Simulation summary

Formula, Space group, System, Functional, Remark, Result, measured
triclinic PdSi4P4, P1, -, DFT (r2SCAN), -, vibrational contribution to the free energy at 50 K 55 meV/atom; vibrational contribution to the free energy at 100 K 54 meV/atom; vibrational contribution to the free energy at 200 K 44 meV/atom; vibrational contribution to the free energy at 298 K 26 meV/atom; vibrational contribution to the free energy at 600 K -69 meV/atom; vibrational contribution to the free energy at 1000 K -251 meV/atom, -
monoclinic potassium cadmium fluoride K3CdF7, Cm, -, DFT (r2SCAN), -, computed E_g 0.93 eV, -
ScMgIn, P-62m, -, DFT (r2SCAN), -, V_zz at the Sc nucleus 2.37 ×10²¹ V/m²; η of the EFG at Sc 0.77; magnitude of C_Q(Sc) 12.6 MHz; Sc NQR frequency ν_NQR (highest line) 2.53 MHz; V_zz at the Mg nucleus -0.27 ×10²¹ V/m²; η of the EFG at Mg 0.58, -
triclinic potassium zirconium sulfide K4ZrS4, P-1, -, r2SCAN+rVV10, -, energy above the convex hull 0.0 meV/atom; cohesive energy E_c 4.05 eV atom⁻¹; mass density 2.18 g cm⁻³, -
BaCO3, Pmmn, at 300 K, DFT (r2SCAN), -, cubic-to-harmonic force ratio in percent at classical thermal displacements 13; 4ph percentage of the scattering rate of heat-carrying modes 27; percentage contribution of tunneling to thermal conductivity 17, -
trigonal magnesium cadmium telluride Mg4CdTe5, P3m1, substitutional Na impurity at the Cd site, "r2SCAN+rVV10, against HSE06's band edges", -, E_A − E_V 0.54 eV; deepest defect level measured from the nearest band edge 0.54 eV, -
monoclinic scandium gallium aluminum nitride ScGaAl2N4, P2/m, -, DFT (PBEsol), -, formation energy per atom -1.23 eV atom⁻¹, -
o-Zr3N4, -, -, DFT (r2SCAN), -, computed direct gap E_g^dir 0.38 eV, "Zr3N4 (cubic (c-Zr3N4), I-43d): band gap = 1.6 eV"
orthorhombic francium platinum hydride FrPtH, Cmcm, -, BEEF-vdW, -, m_e* 0.44 m0, -
cubic nickel manganese sulfide NiMn5S8, F-43m, -, DFT (r2SCAN), "metallic, and in good metals electrons carry most of the heat", "bulk-to-shear modulus ratio 2.76; compressional wave velocity 5.27 km s⁻¹; shear sound velocity 2.61 km s⁻¹; average speed of sound 2.93 km s⁻¹; θ_D 334 K; κ_L,min 0.86 W/m-K", -
cubic cesium iridium hydride Cs3IrH6(110) surface, Fm-3m, 9.5 Å film, hybrid DFT (HSE06), -, surface ionization potential (IP) 3.99 eV, -
tetragonal UNF, P4/nmm, -, DFT (r2SCAN), -, energy above the convex hull 0.0 meV/atom; cohesive energy E_c 6.48 eV atom⁻¹; mass density 10.2 g cm⁻³; DFT+SOC formation energy -2.775 eV atom⁻¹, "UNF (tetragonal): density = 10.01 g/cm³ (powder, X-ray density)"